Simulation summary

According to r²SCAN+U, NaFe2O3 [P2_1/m, monoclinic] has a cell volume of 127.0 Å³, a number of atoms in the cell of 12 and a volume per atom of 10.58 Å³.
At the r2SCAN meta-GGA level, HfNb3N4 [Pmm2, orthorhombic] shows a cell volume (8 atoms) of 87.05 Å³.
According to DFT (PBEsol), CdB2SiO6 [R-3, rhombohedral] has a cell volume (hexagonal axes) of 273.6 Å³ and a number of formula units Z of 3.
At the rVV10 level, Co2AsPO8 [P-1, triclinic] shows a cell volume of 122.7 Å³ and a number of formula units Z of 1.